Simulation summary

According to r²SCAN, orthorhombic TaRhGe (tantalum rhodium germanide) [No. 62] has a total magnetic moment of 0.00 μB/formula unit.
According to r²SCAN, tetragonal intermetallic Hf₂Cu₃Au [No. 99] has a total magnetic moment of 0.55 μB/formula unit.
According to r²SCAN+rVV10, monoclinic BiSbTe₃ [No. 11] has a total magnetic moment of 0.00 μB/formula unit.
According to r²SCAN, monoclinic intermetallic MnCu₅Au₄ [No. 12] has a total magnetic moment of 0.00 μB/formula unit.
According to r²SCAN, tetragonal manganese disilicide (MnSi₂) [No. 139] (remark: other calculations of this phase find no net moment) has a total magnetic moment of 0.97 μB/formula unit.
At the r²SCAN level, tetragonal Rh₃H₅ (rhodium hydride) [No. 119] shows a total magnetic moment of 0.00 μB/formula unit.
At the HSE06+D3(BJ) level, trigonal Cs₄RhPtF₁₂ (cesium rhodium platinum fluoride) [No. 164] (remark: another spin order may be lower) shows a total magnetic moment of 1.00 μB/formula unit.
At the GGA-PBE level, monoclinic Ba₂IrB (barium iridium boride) [No. 14] shows a total magnetic moment of 0.00 μB/formula unit.